| Formula | Symmetry | Case | Method | Cell efficiency under the lamp [%] | Open-circuit voltage under the lamp [V] | Short-circuit current per watt under the lamp [mA/W] | Fill factor under the lamp [%] |
|---|---|---|---|---|---|---|---|
| tin monosulfide (SnS) | P2₁3 | light: lamp, lifetime: 1, gap: HSE06, bands: semilocal | a photovoltaic cell's simulation (drift-diffusion, with HSE06's gap and AMSET on r2SCAN's bands) | 13.2 | 1.02 | 159 | 81 |